Computed values

When BaPb$_{3}$Te$_{4}$ (space group R$\bar{3}$m) (temperature: 300) is calculated with Boltzmann equation in r2SCAN+rVV10, the orientation-averaged phonon thermal conductivity at 300 K from r²SCAN Boltzmann transport calculations is 0.84 W/(m K), the κ$_{lat}$ along the lowest-conductivity axis (T = 300 K, BTE, r²SCAN) is 0.83 W/(m K), the anisotropy factor κ$_{lat}$(max)/κ$_{lat}$(min) at T = 300 K from the BTE with the r2SCAN meta-GGA is 1.01, the mean ratio of phonon line width to phonon frequency at 300 K (DFT-BTE, r2SCAN) is 5.65 % and the relative coherence contribution to the lattice thermal conductivity at 300 K (BTE, r2SCAN) is 28.47 %.
We ran Boltzmann equation in r2SCAN on EuTa2WS6 (space group P-6) (temperature: 300) (remark: without scattering by spins) and found that its orientation-averaged phonon thermal conductivity at 300 K from r²SCAN Boltzmann transport calculations is 12.77 W/(m K), its lattice thermal conductivity along the least conductive direction at 300 K (r2SCAN) is 4.09 W/(m K) and its r2SCAN anisotropy ratio (max/min) of the lattice thermal conductivity κ$_{L}$ at 300 K is 4.2.
When Al$_{4}$N$_{4}$OZn (space group R3m) (temperature: 300, grain: 20) is calculated with Boltzmann equation in r2SCAN, the orientation-averaged phonon thermal conductivity at 300 K from r²SCAN Boltzmann transport calculations is 57.78 W/(m K), the κ$_{lat}$ along the lowest-conductivity axis (T = 300 K, BTE, r²SCAN) is 23.98 W/(m K), the anisotropy factor κ$_{lat}$(max)/κ$_{lat}$(min) at T = 300 K from the BTE with the r2SCAN meta-GGA is 3.11, the mean ratio of phonon line width to phonon frequency at 300 K (DFT-BTE, r2SCAN) is 0.40 %, the relative coherence contribution to the lattice thermal conductivity at 300 K (BTE, r2SCAN) is 1.00 % and the lattice contribution to the thermal conductivity κ$_{lat}$ (300 K, 20 nm grains, r2SCAN) is 16.0 W/(m K).